Computed values

Crystal; Symmetry; Case; Theory; Remark; Result
Li₂CuBr₄; C2/m, No. 12; -; hybrid DFT (HSE06); -; largest absolute integrated magnetization in any Cu atomic sphere 0.58 μB
Sc₂O₃; R3̄c, No. 167; -; DFT (r2SCAN); -; mass-specific isochoric heat capacity at 298 K 0.689 kJ/(kg K)
orthorhombic Sc₂Mo₃O₁₂; -; interstitial O; r²SCAN with HSE06 band edges; -; "unpaired electron count at charge +2 0.00; unpaired electron count at charge +1 1; unpaired electron count at charge 0 0.00; unpaired electron count at charge -2 0.00"
Sr₂CuFeO₃S; P4/nmm, No. 129; neutral S-site vacancy, S-rich chemical potentials; DFT (r2SCAN); -; "unrelaxed formation energy E_f 3.61 eV; ΔM_net 0.0 μB"
SrBe₂(PO₄)₂; P2₁/c, No. 14; -; DFT (r2SCAN); -; "elastic constant C44 58.6 GPa; elastic constant C55 50.4 GPa; elastic constant C66 60.9 GPa; elastic constant C15 -3.8 GPa; elastic constant C25 -3.4 GPa; elastic constant C35 6.6 GPa"
ScRh3 on AlGaN2(10-10); -; -; r²SCAN with HSE06 band edges; this method failed its lab check; "electron barrier height 2.06 eV; hole barrier height 2.12 eV"
GaGeH₃CO₃; R3̄, No. 148; -; r²SCAN+D4; -; "density 3.21 g/cm3; energy above the convex hull of competing phases 39 meV atom⁻¹"
Ba₈Ge₂Si; C2/m, No. 12; -; DFT (r2SCAN); -; "elastic constant C11 28.7 GPa; elastic constant C12 14.8 GPa; elastic constant C13 10.1 GPa; elastic constant C22 33.6 GPa; elastic constant C23 9.8 GPa; elastic constant C33 26.1 GPa"
BeCdZn₂P₄; P2₁, No. 4; -; HSE06 with spin-orbit coupling; -; calculated bandgap 1.2 eV
ZrPTe; Immm, No. 71; -; DFT (r2SCAN); -; "solar-weighted absorptance of an optically thick sample 58 %; fraction of daylight transmitted by a 10-nm-thick film 36 %; hyperbolic window width 0.00 eV; interband ε2 averaged over 800–2500 nm 15"
La(111) on an YB-terminated YB₂(112̄1) substrate; -; -; r²SCAN+rVV10; -; "work of separation 2.46 J/m²; Wad (capped at 2γ_metal) 1.70 J/m²; contact angle θ 0 °; interface spacing 1.93 angstrom"
MgZn₃SSe₃; Cm, No. 8; -; r²SCAN50+SOC; -; calculated lowest direct bandgap 5.228 eV
In₃AsTeSe₂; Cm, No. 8; -; r²SCAN+rVV10 shifted to the HSE06 gap; -; "refractive index n along [010] at λ = 589 nm 3.18; index of refraction at 589 nm for light polarized 25° from the c-axis 3.23; RI at 589 nm (vibration direction 35° from a) 3.34"
CdZn₄S₂Se₃; R3m, No. 160; -; DFT (LDA); -; cell volume per atom 22 Å³/atom
Na₂Ti₂As₂O; I4/mmm, No. 139; -; DFT (r2SCAN); -; energy offset ΔE to the next same-spin valence band 0.00 eV
NiCo₃Se₈; C2/m, No. 12; -; r²SCAN+rVV10; -; "Ni-3d N(EF) per eV per Ni atom 0.18; Co-3d N(EF) per eV per Co atom 0.60; Se-4p N(EF) per eV per Se atom 0.52"
Ca3Y2Sb3O14; C2/m; -; DFT (r2SCAN); -; "elastic constant C44 86.7 GPa; elastic constant C55 77.3 GPa; elastic constant C66 85.6 GPa; elastic constant C15 17.5 GPa; elastic constant C25 7.7 GPa; elastic constant C35 3.5 GPa"
low-pressure Mg₃BN₃; -; free carriers (electrons); r²SCAN with spin–orbit coupling; -; "maximum power factor divided by relaxation time at 600 K 7.1 ×10¹⁰ W/(m K² s); maximum power factor divided by relaxation time at 900 K 12 ×10¹⁰ W/(m K² s)"
Li3Sr3La5O12; Pm; -; DFT (r2SCAN); -; "E_above_hull 25 meV atom⁻¹; E_coh per atom 5.92 eV atom⁻¹; density 5.84 g/cm3"
Na₄TlF₅; C2/m, No. 12; -; DFT (r2SCAN); -; "n(Tl 6s) per atom summed over filled states 1.7; barycentre of the filled part of the Tl 6s band referenced to the valence band edge Ev -2.84 eV; n(Tl 6p) per atom summed over filled states 0.6; barycentre of the filled part of the Tl 6p band referenced to the valence band edge Ev -3.26 eV; n(F 2p) per atom summed over filled states 5.8; barycentre of the filled part of the F 2p band referenced to the valence band edge Ev -2.67 eV"
Ba₅Bi₂O₂; C2/m, No. 12; -; r²SCAN shifted to the HSE06 gap with spin–orbit coupling; -; "refractive index at 589 nm nearly normal to the bc plane 3.31; refractive index n along [010] at λ = 589 nm 3.19; index of refraction at 589 nm for light polarized 7° from the c-axis 3.66"
ZnAl₂Te₄; I4̄, No. 82; free carriers (electrons); HSE06 with spin–orbit coupling; -; "maximum power factor divided by relaxation time at 300 K 12 ×10¹⁰ W/(m K² s); maximum power factor divided by relaxation time at 600 K 42 ×10¹⁰ W/(m K² s); maximum power factor divided by relaxation time at 900 K 81 ×10¹⁰ W/(m K² s)"
Cu6AlSn; P-6m2; -; DFT (r2SCAN); -; "ωp 7.77 eV; √⟨v_F²⟩ 10.3 ×10⁵ m/s; ρ0 × λ 8.62 ×10⁻¹⁶ Ω m²; min. plasma freq. 7.57 eV; maximum Drude plasma frequency 8.15 eV; best-axis ρλ 7.92 ×10⁻¹⁶ Ω m²"
Fe4Pd5; I4/mmm; -; DFT (r2SCAN); -; "largest local moment 3.30 μB; net magnetization 1.34 T; absolute value of the spin polarization at EF 71 %; E(lowest non-FM order) − E(FM) 32 meV per magnetic atom"